First-principles data

compound & space group & method & remark & Curie Weiss temperature [K] \\
\hline
YZr2Ti2 & P4/mbm & DFT (r2SCAN) & With all its spins parallel, the crystal lies 8.9 meV per spin above this order in r2SCAN, which is far less than in the model. So its spins don't follow the model, and none of these values can be relied on & -30 \\
KMn(SO4)2 & C2/m & r2SCAN+U & - & -20 \\
Ba2Mn3(SeO3)6 & P21/c & r2SCAN+U & - & -2.4 \\
Rb3GdV2O8 & P-3m1 & DFT (r2SCAN) & - & -1.5 \\
BaVAs2O8 & P21/c & r2SCAN+U & - & -1.4 \\
Li4NiSbO6 & C2 & r2SCAN+U & - & 0.48 \\
Y2Ru3Ge & R-3m & DFT (r2SCAN) & - & 719 \\
CaAg2AlF8 & P2/m & DFT (r2SCAN) & - & 351 \\